PBEsol gives AlNb₂Zr₃ [R32, #155] a unit cell volume (hexagonal axes) of 351.1 Å³ and a number of formula units Z of 3. r2SCAN+rVV10 predicts that Ca6Zn3Ga5 [Pmm2] has a unit cell volume of 328.0 Å³, a number of atoms in the cell of 14 and a volume per atom of 23.43 Å³.